DFT results

Q: What does r2SCAN give for monoclinic ZrSnGe4Si2O16 (space group Cm)?
A: The volume of the conventional unit cell is 466.0 Å³, the number of atoms in the cell is 48 and the volume per atom is 9.708 Å³.

Q: What does PBEsol give for orthorhombic Mg5HgO6 (space group Amm2)?
A: The volume of the unit cell (Z = 2) is 290.9 Å³.

Task: estimate the MACE-MPA-0 (machine-learned potential) result for orthorhombic Ta2GaAl (space group Cmmm).
Answer: volume of the conventional unit cell 133.2 Å³, number of atoms in the cell 8 and volume per atom 16.65 Å³

Task: estimate the HSE06 result for ScAu5 (space group P4/mmm).
Answer: unit cell volume (6 atoms) 108.5 Å³